Within r²SCAN, double perovskite Ba2LuSbO6 is found to have a √⟨u²⟩ per Cartesian component for Ba at 298 K of 0.079 Å, a √⟨u²⟩ per Cartesian component for Lu at 298 K of 0.056 Å, a √⟨u²⟩ per Cartesian component for Sb at 298 K of 0.049 Å and a √⟨u²⟩ per Cartesian component for O at 298 K of 0.092 Å.
Within r²SCAN, Na4TlIn3O8 (space group R-3m) is found to have a √⟨u²⟩ per Cartesian component for Na at 298 K of 0.102 Å, a √⟨u²⟩ per Cartesian component for Tl at 298 K of 0.069 Å, a √⟨u²⟩ per Cartesian component for In at 298 K of 0.067 Å and a √⟨u²⟩ per Cartesian component for O at 298 K of 0.079 Å.
Cu2AlCrO4 (space group P-3m1) was studied in r2SCAN+U, where its √⟨u²⟩ per Cartesian component for Cu at 298 K equals 0.092 Å, its √⟨u²⟩ per Cartesian component for Al at 298 K equals 0.060 Å, its √⟨u²⟩ per Cartesian component for Cr at 298 K equals 0.057 Å and its √⟨u²⟩ per Cartesian component for O at 298 K equals 0.065 Å.
GaAl2VO6 (space group R3) was studied in r2SCAN+U, where its √⟨u²⟩ per Cartesian component for Ga at 298 K equals 0.057 Å, its √⟨u²⟩ per Cartesian component for Al at 298 K equals 0.058 Å, its √⟨u²⟩ per Cartesian component for V at 298 K equals 0.054 Å and its √⟨u²⟩ per Cartesian component for O at 298 K equals 0.063 Å.
BaY2Ge3O10 (space group P2_1/m) was studied in r²SCAN, where its √⟨u²⟩ per Cartesian component for Ba at 298 K equals 0.094 Å, its √⟨u²⟩ per Cartesian component for Y at 298 K equals 0.077 Å, its √⟨u²⟩ per Cartesian component for Ge at 298 K equals 0.075 Å and its √⟨u²⟩ per Cartesian component for O at 298 K equals 0.102 Å.
MgIn2Te4 (space group I-4) was studied in r2SCAN+rVV10, where its √⟨u²⟩ per Cartesian component for Mg at 298 K equals 0.139 Å, its √⟨u²⟩ per Cartesian component for In at 298 K equals 0.132 Å and its √⟨u²⟩ per Cartesian component for Te at 298 K equals 0.128 Å.
Within r²SCAN, RbLiCrO4 (space group P31c) is found to have a √⟨u²⟩ per Cartesian component for Rb at 298 K of 0.145 Å, a √⟨u²⟩ per Cartesian component for Li at 298 K of 0.136 Å, a √⟨u²⟩ per Cartesian component for Cr at 298 K of 0.109 Å and a √⟨u²⟩ per Cartesian component for O at 298 K of 0.158 Å.
Within r²SCAN, Hf6Ni16Si7 (space group Fm-3m) is found to have a √⟨u²⟩ per Cartesian component for Hf at 298 K of 0.059 Å, a √⟨u²⟩ per Cartesian component for Ni at 298 K of 0.064 Å and a √⟨u²⟩ per Cartesian component for Si at 298 K of 0.064 Å.
Within r²SCAN, Ba3Si6O12N2 (space group P-3) is found to have a √⟨u²⟩ per Cartesian component for Ba at 298 K of 0.095 Å, a √⟨u²⟩ per Cartesian component for Si at 298 K of 0.068 Å, a √⟨u²⟩ per Cartesian component for O at 298 K of 0.091 Å and a √⟨u²⟩ per Cartesian component for N at 298 K of 0.078 Å.
Within r²SCAN, β-MoGe2 (space group I4/mmm) is found to have a √⟨u²⟩ per Cartesian component for Mo at 298 K of 0.052 Å and a √⟨u²⟩ per Cartesian component for Ge at 298 K of 0.063 Å.
Within r2SCAN+U, SrMnO4 (space group P21/c) is found to have a √⟨u²⟩ per Cartesian component for Sr at 298 K of 0.101 Å, a √⟨u²⟩ per Cartesian component for Mn at 298 K of 0.089 Å and a √⟨u²⟩ per Cartesian component for O at 298 K of 0.127 Å.
ordered Mg0.75Cd0.125Zn0.125O (space group P4/mmm) was studied in r²SCAN, where its √⟨u²⟩ per Cartesian component for Mg at 298 K equals 0.070 Å, its √⟨u²⟩ per Cartesian component for Cd at 298 K equals 0.061 Å, its √⟨u²⟩ per Cartesian component for Zn at 298 K equals 0.073 Å and its √⟨u²⟩ per Cartesian component for O at 298 K equals 0.071 Å.
Li3Ni2SbO6 (space group C2/m) was studied in r2SCAN+U, where its √⟨u²⟩ per Cartesian component for Li at 298 K equals 0.134 Å, its √⟨u²⟩ per Cartesian component for Ni at 298 K equals 0.065 Å, its √⟨u²⟩ per Cartesian component for Sb at 298 K equals 0.056 Å and its √⟨u²⟩ per Cartesian component for O at 298 K equals 0.073 Å.
LaMnOSe2 (space group C2/m) was studied in r²SCAN, where its √⟨u²⟩ per Cartesian component for La at 298 K equals 0.081 Å, its √⟨u²⟩ per Cartesian component for Mn at 298 K equals 0.088 Å, its √⟨u²⟩ per Cartesian component for O at 298 K equals 0.093 Å and its √⟨u²⟩ per Cartesian component for Se at 298 K equals 0.094 Å.
Rb3Mn2Cl7 (space group I4/mmm) was studied in r2SCAN+U+rVV10, where its √⟨u²⟩ per Cartesian component for Rb at 298 K equals 0.162 Å, its √⟨u²⟩ per Cartesian component for Mn at 298 K equals 0.112 Å and its √⟨u²⟩ per Cartesian component for Cl at 298 K equals 0.157 Å.
Within r²SCAN, SrSnGeO5 (space group C2/c) is found to have a √⟨u²⟩ per Cartesian component for Sr at 298 K of 0.103 Å, a √⟨u²⟩ per Cartesian component for Sn at 298 K of 0.063 Å, a √⟨u²⟩ per Cartesian component for Ge at 298 K of 0.065 Å and a √⟨u²⟩ per Cartesian component for O at 298 K of 0.088 Å.
Within r2SCAN+rVV10, β-MgCl2 is found to have a √⟨u²⟩ per Cartesian component for Mg at 298 K of 0.122 Å and a √⟨u²⟩ per Cartesian component for Cl at 298 K of 0.119 Å.
Cs2La2PaSe6 (space group C2/m) was studied in r2SCAN+rVV10, where its √⟨u²⟩ per Cartesian component for Cs at 298 K equals 0.159 Å, its √⟨u²⟩ per Cartesian component for La at 298 K equals 0.110 Å, its √⟨u²⟩ per Cartesian component for Pa at 298 K equals 0.100 Å and its √⟨u²⟩ per Cartesian component for Se at 298 K equals 0.115 Å.
AlVO4 (space group Cmcm) was studied in r²SCAN, where its √⟨u²⟩ per Cartesian component for Al at 298 K equals 0.065 Å, its √⟨u²⟩ per Cartesian component for V at 298 K equals 0.058 Å and its √⟨u²⟩ per Cartesian component for O at 298 K equals 0.075 Å.
trirutile MgTa2O6 was studied in r²SCAN, where its √⟨u²⟩ per Cartesian component for Mg at 298 K equals 0.074 Å, its √⟨u²⟩ per Cartesian component for Ta at 298 K equals 0.077 Å and its √⟨u²⟩ per Cartesian component for O at 298 K equals 0.073 Å.
Within r²SCAN, NaFeAs (space group P4/nmm) is found to have a √⟨u²⟩ per Cartesian component for Na at 298 K of 0.123 Å, a √⟨u²⟩ per Cartesian component for Fe at 298 K of 0.092 Å and a √⟨u²⟩ per Cartesian component for As at 298 K of 0.091 Å.
Ba2Bi2Si4O13 (space group C2/c) was studied in r²SCAN, where its √⟨u²⟩ per Cartesian component for Ba at 298 K equals 0.094 Å, its √⟨u²⟩ per Cartesian component for Bi at 298 K equals 0.081 Å, its √⟨u²⟩ per Cartesian component for Si at 298 K equals 0.077 Å and its √⟨u²⟩ per Cartesian component for O at 298 K equals 0.104 Å.
Within r²SCAN, BaTaF7 (space group Pa-3) is found to have a √⟨u²⟩ per Cartesian component for Ba at 298 K of 0.103 Å, a √⟨u²⟩ per Cartesian component for Ta at 298 K of 0.084 Å and a √⟨u²⟩ per Cartesian component for F at 298 K of 0.124 Å.
Within r2SCAN+U, MnHf4(PO4)6 (space group R-3) is found to have a √⟨u²⟩ per Cartesian component for Mn at 298 K of 0.113 Å, a √⟨u²⟩ per Cartesian component for Hf at 298 K of 0.067 Å, a √⟨u²⟩ per Cartesian component for P at 298 K of 0.072 Å and a √⟨u²⟩ per Cartesian component for O at 298 K of 0.107 Å.
Zr2Ni21B6 (space group Fm-3m) was studied in r²SCAN, where its √⟨u²⟩ per Cartesian component for Zr at 298 K equals 0.066 Å, its √⟨u²⟩ per Cartesian component for Ni at 298 K equals 0.067 Å and its √⟨u²⟩ per Cartesian component for B at 298 K equals 0.074 Å.
Within r2SCAN+rVV10, AlGeSe (space group R-3m) is found to have a √⟨u²⟩ per Cartesian component for Al at 298 K of 0.108 Å, a √⟨u²⟩ per Cartesian component for Ge at 298 K of 0.108 Å and a √⟨u²⟩ per Cartesian component for Se at 298 K of 0.108 Å.
Within r²SCAN, CaZn2(PO4)2 (space group P-1) is found to have a √⟨u²⟩ per Cartesian component for Ca at 298 K of 0.093 Å, a √⟨u²⟩ per Cartesian component for Zn at 298 K of 0.099 Å, a √⟨u²⟩ per Cartesian component for P at 298 K of 0.079 Å and a √⟨u²⟩ per Cartesian component for O at 298 K of 0.105 Å.
Zr9Mo4O3 (space group P6_3/mmc) was studied in r²SCAN, where its √⟨u²⟩ per Cartesian component for Zr at 298 K equals 0.067 Å, its √⟨u²⟩ per Cartesian component for Mo at 298 K equals 0.062 Å and its √⟨u²⟩ per Cartesian component for O at 298 K equals 0.072 Å.
Within r²SCAN, NdOF (space group Pnma) is found to have a √⟨u²⟩ per Cartesian component for Nd at 298 K of 0.070 Å, a √⟨u²⟩ per Cartesian component for O at 298 K of 0.081 Å and a √⟨u²⟩ per Cartesian component for F at 298 K of 0.115 Å.
RbCaSb (space group P4/nmm) was studied in r2SCAN+rVV10, where its √⟨u²⟩ per Cartesian component for Rb at 298 K equals 0.185 Å, its √⟨u²⟩ per Cartesian component for Ca at 298 K equals 0.124 Å and its √⟨u²⟩ per Cartesian component for Sb at 298 K equals 0.124 Å.
Dy2O3 (space group P-3m1) was studied in r²SCAN, where its √⟨u²⟩ per Cartesian component for Dy at 298 K equals 0.069 Å and its √⟨u²⟩ per Cartesian component for O at 298 K equals 0.085 Å.
Ba2AuScO6 (space group Fm-3m) was studied in r²SCAN, where its √⟨u²⟩ per Cartesian component for Ba at 298 K equals 0.073 Å, its √⟨u²⟩ per Cartesian component for Au at 298 K equals 0.046 Å, its √⟨u²⟩ per Cartesian component for Sc at 298 K equals 0.064 Å and its √⟨u²⟩ per Cartesian component for O at 298 K equals 0.085 Å.